Task: estimate the r2SCAN+rVV10 result for RbAg2AsSe4 (I222).
Answer: E above hull 21 meV atom⁻¹, cohesive energy of the solid 3.03 eV per atom and density 5.25 g/cm^3

Q: What does r2SCAN+U give for Cu6Y2Sr2Ba2O13 (Fmm2, No. 42)?
A: The E above hull is 36 meV atom⁻¹ and the density is 5.89 g/cm^3.